Simulation summary

r²SCAN run on YAgSSe (P21) finished: shortest Ag–X distance (X any atom) = 2.622 Å